First-principles data

## tetragonal Cs2UO4 in I4/mmm, #139
r2SCAN meta-GGA results
specific heat capacity at constant volume cV (T = 298 K): 0.267 kJ/(kg K)

## monoclinic Ca2InSbP in P21/m, #11
r²SCAN+rVV10 results
average net Bader charge per Ca atom: 1.41 e
average net Bader charge per In atom: 0.04 e
average net Bader charge per Sb atom: -1.03 e
average net Bader charge per P atom: -1.82 e

## orthorhombic K5OIBr2 in Immm, #71
r²SCAN+rVV10 results
calculated direct gap Eg^dir: 1.68 eV
calculated Eg (with SOC): 1.68 eV

## Ag2GeSeS2 in Cmc21
r²SCAN + SOC results
remark: The undoped crystal's own electrons and holes change the coefficient by 10 μV/K or more up to 10¹⁹ per cm³ at 900 K, and the second set's often at heavier doping and lower temperature too. Those values hang on the gap, and on giving electrons and holes the same relaxation time. r2SCAN usually makes a gap too narrow. HSE06 gives these bands a gap of 1.45 eV
Seebeck coefficient at zero doping and T = 600 K: -483 μV/K
Seebeck coefficient at zero doping and T = 900 K: -329 μV/K

## cubic HgCd3O4 in Pm-3m, #221
HSEsol results
ΔHf: -0.84 eV atom⁻¹

## hexagonal YNi2Al3 in P6/mmm, #191
r2SCAN meta-GGA results
phonon energy at 50% accumulation of the 77 K electrical resistivity: 17 meV

## P42/mnm TaO2(100) on I4/mmm Ba2HfS4(001)
r²SCAN+rVV10 results
remark: this method failed a lab check: work of separation
W_sep: 0.863 J/m²

## tetragonal Ti5Fe4Al in P4/mmm, #123
r2SCAN meta-GGA results
titanium 3d density of states at the Fermi energy per eV per titanium atom: 0.43
iron 3d density of states at the Fermi energy per eV per iron atom: 0.65
aluminum 3p density of states at the Fermi energy per eV per aluminum atom: 0.15